When NiCo₃F₈ (P1, triclinic) is calculated with r2SCAN+U, the isochoric specific heat at 298 K is 0.664 J/(g K).
We ran r2SCAN+U on AgCrF₄ (P2₁/c, monoclinic) and found that its isochoric specific heat at 298 K is 0.533 J/(g K).
When alpha-iodic acid is calculated with r2SCAN+rVV10, the isochoric specific heat at 298 K is 0.470 J/(g K).
When Cu₂NiO₄ (C2/c, monoclinic) is calculated with r2SCAN+U, the isochoric specific heat at 298 K is 0.523 J/(g K).
We ran r2SCAN+rVV10 on DyCo(CN)₆·4H₂O (Cmcm, orthorhombic) and found that its isochoric specific heat at 298 K is 0.856 J/(g K).
We ran r2SCAN+rVV10 on Cs2CdBr2Cl2 (I4/mmm) and found that its isochoric specific heat at 298 K is 0.280 J/(g K).
When RhSbTe (P2₁3, cubic) is calculated with r2SCAN meta-GGA, the isochoric specific heat at 298 K is 0.202 J/(g K).
We ran r2SCAN meta-GGA on Sr₃CaCu₂O₆ (Cm, monoclinic) and found that its isochoric specific heat at 298 K is 0.484 J/(g K).
We ran r2SCAN meta-GGA on Sr6CdZr(BO3)6 (R-3) and found that its isochoric specific heat at 298 K is 0.506 J/(g K).
When MnAlCrO4 (Imma) is calculated with r2SCAN+U, the isochoric specific heat at 298 K is 0.625 J/(g K).
We ran r2SCAN meta-GGA on ZnSiAsP (I2₁2₁2₁, orthorhombic) and found that its isochoric specific heat at 298 K is 0.434 J/(g K).
When CaC2O4 (Pmna) is calculated with r2SCAN meta-GGA, the isochoric specific heat at 298 K is 0.832 J/(g K).